compound; symmetry; case; theory; remark; acceptor ionization energy (0/-) [eV]; E_CBM - E(0/-) [eV]; E(-/2-) - E_VBM [eV]; E_CBM - E(-/2-) [eV]
ScY3O6; Ia-3; Y(Sc); r2SCAN with HSE06 band edges; Its formation energy is below zero at every Fermi level, so either the crystal takes up this defect in bulk, or a competing phase that would limit it isn't listed; 5.14; 0.22; 5.28; 0.09